[PET-OMAD-S (machine-learned potential)] PbScS₂ [P4/mmm]: energy of mixing from ScS and PbS in the Fm-3m structure = 251.9 meV/atom